Calculated properties

[PET-OMat-S (machine-learned potential)] Cr2Mn3Al [P4/mmm]: c44 = 104.3 GPa, Poisson's ratio (Hill) = 0.235, polycrystalline longitudinal elastic wave velocity vl = 6.795 km s⁻¹, vt (polycrystal) = 4.001 km s⁻¹, Debye characteristic temperature from elastic data = 585.5 K
[r²SCAN] Al6VNb [P4/mmm]: elastic stiffness constant C11 = 256 GPa, elastic stiffness constant C12 = 100 GPa, elastic stiffness constant C13 = 52.2 GPa, elastic stiffness constant C33 = 287 GPa, elastic stiffness constant C44 = 115 GPa, elastic stiffness constant C66 = 148 GPa
[r²SCAN] Ba2Y0.25Tm0.75RuO6 [Fm-3m], chemically disordered alloy: ΔEf = -2.8 eV per atom
[r²SCAN] GaLaOS2 [Pbcm], at 600 kelvin: heat-carrier mean free path (median) = 6.2 nm, median group velocity of heat-carrying phonons = 2.5 km s⁻¹, median relaxation time of heat-carrying phonons = 2.8 ps
[r²SCAN] Al2Zn15Zr2 [R-3m]: ε″ (interband, 3 eV) = 33, ε″ (interband, 5 eV) = 6.4
[r2SCAN+rVV10] a-Hf0.54Ti0.33La0.13Ox (remark: a learned potential made the glass): volumetric mass density = 7.367 g/cm^3, tensile modulus = 127.268 GPa, average coordination number of the cations = 6.345, average nearest-neighbor bond length = 2.126 Å, E_form = -3.617 eV per atom
[HSE] Ta3W2Mo [P2/m]: ΔEf = -0.1 eV per atom
[r²SCAN] 8H-ZnS [P63mc], at 300 K: frequency ω at which the normalized cumulative κL of 100 nm grains reaches 50% = 74 cm-1, frequency ω at which the normalized cumulative κL of 100 nm grains reaches 90% = 142 cm-1
[HSE06 + SOC] Pd2Ni2TiZr2As4 [Pm], n-type conduction: 600 K Seebeck coefficient when doped to 1e+18 carriers per cubic centimeter = 2 μV K⁻¹, 600 K Seebeck coefficient when doped to 1e+19 carriers per cubic centimeter = 1 μV K⁻¹, 600 K Seebeck coefficient when doped to 1e+20 carriers per cubic centimeter = -8 μV K⁻¹, 600 K Seebeck coefficient when doped to 1e+21 carriers per cubic centimeter = -59 μV K⁻¹
[r2SCAN+rVV10] La2SrTe3 [Immm]: plasma frequency ωp = 3.85 eV, r.m.s. Fermi speed = 6.19 ×10⁵ m/s, ρ·λ = 21.1 ×10⁻¹⁶ Ω m², minimum plasma energy ħω_p = 3.22 eV, Drude plasma energy (maximum over directions) = 4.16 eV, product of resistivity and electron mean free path along the most favourable axis = 18.2 ×10⁻¹⁶ Ω m²
[r²SCAN] WO2(TeO3) [Cc]: maximum longitudinal piezoelectric stress coefficient = 5.15 C/m2, maximum d33 over all directions = 83.5 pC/N, maximum piezoelectric strain constant in shear = 104 pC/N, magnitude of the hydrostatic piezoelectric coefficient dh = 52.1 pC/N, longitudinal piezoelectric g constant maximised over direction = 138 mV m/N, maximum thickness-mode electromechanical coupling coefficient k_t² = 67.9 %
[r²SCAN] Na2PtTeO6 [P-31c]: convex hull distance ΔE_hull = 0.0 meV/atom, crystal binding energy relative to isolated atoms = 4.04 eV per atom, ρ_calc = 6.16 g/cm^3, heat of formation with spin-orbit effects included = -1.332 eV per atom